Within r2SCAN meta-GGA, Sr3SF3 (R-3) is found to have an energy above the convex hull of 60 meV per atom, a cohesive energy Ec of 4.94 eV/atom and a theoretical density of 3.79 g/cm3. Within r2SCAN+U, orthorhombic CrO(PO4) (Pnma) is found to have an energy above the convex hull of 32 meV per atom and a theoretical density of 3.22 g/cm3. Within r2SCAN meta-GGA, Sc2SiO5 (I41/amd) is found to have an energy above the convex hull of 65 meV per atom, a cohesive energy Ec of 6.87 eV/atom and a theoretical density of 3.32 g/cm3. When Sc2SiO5 (monoclinic C2/c) is measured, the density is 3.52 g/cm³ (single crystal). orthorhombic Li3GaF6 (lithium hexafluorogallate) (Pna21) was studied in r2SCAN meta-GGA, where its energy above the convex hull equals 0.0 meV per atom, its cohesive energy Ec equals 4.38 eV/atom and its theoretical density equals 3.46 g/cm3. Within r2SCAN meta-GGA, rhombohedral Ga(OH)3 (R-3) is found to have an energy above the convex hull of 0.0 meV per atom, a cohesive energy Ec of 4.06 eV/atom and a theoretical density of 3.88 g/cm3. Experimentally, Ga(OH)3 (Im-3) has a density of 3.84 g/cm³. monoclinic CoAuS2 (P2/c) was studied in r2SCAN meta-GGA, where its energy above the convex hull equals 68 meV per atom, its cohesive energy Ec equals 3.89 eV/atom, its theoretical density equals 8.00 g/cm3 and its ΔEf with SOC equals -0.368 eV/atom. Within r2SCAN meta-GGA, monoclinic K3LiPtO4 (C2/c) is found to have an energy above the convex hull of 0.0 meV per atom, a cohesive energy Ec of 3.75 eV/atom, a theoretical density of 4.37 g/cm3 and a ΔEf with SOC of -1.406 eV/atom. HoYO2Te (P21/m) was studied in r2SCAN meta-GGA (remark: 4f levels left out), where its energy above the convex hull equals 0.0 meV per atom, its theoretical density equals 6.82 g/cm3 and its ΔEf with SOC equals -3.282 eV/atom. orthorhombic RbMnSbSe3 (Cmc21) was studied in r2SCAN+rVV10, where its energy above the convex hull equals 41 meV per atom, its cohesive energy Ec equals 3.36 eV/atom, its theoretical density equals 4.76 g/cm3 and its ΔEf with SOC equals -0.819 eV/atom. Within r2SCAN+rVV10, monoclinic PtSnF6 (C2/m) is found to have an energy above the convex hull of 91 meV per atom, a cohesive energy Ec of 3.90 eV/atom, a theoretical density of 6.27 g/cm3 and a ΔEf with SOC of -2.034 eV/atom. Within r2SCAN meta-GGA, rhombohedral K4La3BiO8 (R-3m) is found to have an energy above the convex hull of 28 meV per atom, a cohesive energy Ec of 5.02 eV/atom, a theoretical density of 5.17 g/cm3 and a ΔEf with SOC of -2.476 eV/atom. Ca5PaN5 (C2/m) was studied in r2SCAN meta-GGA, where its energy above the convex hull equals 33 meV per atom, its cohesive energy Ec equals 5.02 eV/atom, its theoretical density equals 4.53 g/cm3 and its ΔEf with SOC equals -1.323 eV/atom. Fr2LiTlBr6 (Fm-3m) was studied in r2SCAN+rVV10, where its energy above the convex hull equals 3 meV per atom, its theoretical density equals 5.70 g/cm3 and its ΔEf with SOC equals -1.423 eV/atom. orthorhombic Li2RuTeO6 (Pnn2) was studied in r2SCAN meta-GGA, where its energy above the convex hull equals 19 meV per atom, its cohesive energy Ec equals 4.39 eV/atom, its theoretical density equals 5.38 g/cm3 and its ΔEf with SOC equals -1.508 eV/atom. Within r2SCAN meta-GGA, rhombohedral Ra2AmSbO6 (R-3m) is found to have an energy above the convex hull of 0.0 meV per atom, a cohesive energy Ec of 5.16 eV/atom, a theoretical density of 9.36 g/cm3 and a ΔEf with SOC of -2.691 eV/atom. Within r2SCAN+rVV10, triclinic RbSiSe3 (P-1) is found to have an energy above the convex hull of 35 meV per atom, a cohesive energy Ec of 3.59 eV/atom and a theoretical density of 3.92 g/cm3. Within r2SCAN meta-GGA, BaRh2Si9 (C2/c) is found to have an energy above the convex hull of 11 meV per atom, a cohesive energy Ec of 4.97 eV/atom and a theoretical density of 4.75 g/cm3. Within r2SCAN+rVV10, Ca11GaSb9 (Iba2) is found to have an energy above the convex hull of 0.0 meV per atom, a cohesive energy Ec of 3.67 eV/atom, a theoretical density of 4.37 g/cm3 and a ΔEf with SOC of -1.167 eV/atom. In the lab, it shows a density of 4.355 g/cm³ (orthorhombic, 130 K, from X-ray cell). barite-type calcium sulphate (Pnma) was studied in r2SCAN meta-GGA, where its energy above the convex hull equals 44 meV per atom, its cohesive energy Ec equals 5.08 eV/atom and its theoretical density equals 3.20 g/cm3. Experimentally, CaSO4 (CaSO4 II (anhydrite), Cmcm) has a density of 2.96 g/cm³. Experimentally, CaSO4 (Cmcm) has a cohesive energy of 2887.8 kJ/mol, or 4.9883 eV per atom (298 K, standard enthalpy of atomisation). monoclinic FrAgAu2S2 (C2/m) was studied in r2SCAN+rVV10, where its energy above the convex hull equals 0.0 meV per atom, its theoretical density equals 7.62 g/cm3 and its ΔEf with SOC equals -0.496 eV/atom. monoclinic CsKTe5 (Cm) was studied in r2SCAN+rVV10, where its energy above the convex hull equals 12 meV per atom, its cohesive energy Ec equals 2.67 eV/atom, its theoretical density equals 4.87 g/cm3 and its ΔEf with SOC equals -0.637 eV/atom. monoclinic Cs5H3I2 (C2/m) was studied in r2SCAN+rVV10, where its energy above the convex hull equals 35 meV per atom, its cohesive energy Ec equals 2.25 eV/atom, its theoretical density equals 3.69 g/cm3 and its ΔEf with SOC equals -0.861 eV/atom. Within r2SCAN meta-GGA, trigonal ordered Cs0.5Rb1.5CrO4 (P-3m1) is found to have an energy above the convex hull of 54 meV per atom, a cohesive energy Ec of 4.43 eV/atom and a theoretical density of 3.52 g/cm3. Within r2SCAN meta-GGA, monoclinic BaHg2F8 (C2) is found to have an energy above the convex hull of 0.0 meV per atom, a cohesive energy Ec of 2.99 eV/atom, a theoretical density of 6.80 g/cm3 and a ΔEf with SOC of -2.087 eV/atom. Within r2SCAN meta-GGA, orthorhombic ZnSeO4 (zinc selenate) (Pmn21) is found to have an energy above the convex hull of 39 meV per atom, a cohesive energy Ec of 3.56 eV/atom and a theoretical density of 4.93 g/cm3. triclinic CaBi6O4(AsO4)4 (P-1) was studied in r2SCAN meta-GGA, where its energy above the convex hull equals 0.0 meV per atom, its cohesive energy Ec equals 4.30 eV/atom, its theoretical density equals 7.10 g/cm3 and its ΔEf with SOC equals -1.488 eV/atom. Within r2SCAN+rVV10, orthorhombic CdSnAsP (I212121) is found to have an energy above the convex hull of 4 meV per atom, a cohesive energy Ec of 3.02 eV/atom, a theoretical density of 5.27 g/cm3 and a ΔEf with SOC of -0.167 eV/atom. Within r2SCAN+U, triclinic SmCo(SeO3)2Cl (P-1) (remark: 4f levels left out) is found to have an energy above the convex hull of 0.0 meV per atom, a theoretical density of 4.87 g/cm3 and a net moment of the non-4f electrons of 0.00 μB per formula unit. Within r2SCAN+U, triclinic AgNi(SO4)F (P-1) is found to have an energy above the convex hull of 19 meV per atom and a theoretical density of 4.97 g/cm3. Na3Pb2USe6 (C2/m) was studied in r2SCAN+rVV10, where its energy above the convex hull equals 0.0 meV per atom, its cohesive energy Ec equals 3.84 eV/atom, its theoretical density equals 6.19 g/cm3 and its ΔEf with SOC equals -1.159 eV/atom. RbMoO2F3 (Imma) was studied in r2SCAN meta-GGA, where its energy above the convex hull equals 0.0 meV per atom, its cohesive energy Ec equals 4.79 eV/atom and its theoretical density equals 3.81 g/cm3. Within r2SCAN+rVV10, hexagonal RbPuTe2 (P63/mmc) is found to have an energy above the convex hull of 0.0 meV per atom, a cohesive energy Ec of 3.84 eV/atom, a theoretical density of 6.29 g/cm3 and a ΔEf with SOC of -1.426 eV/atom.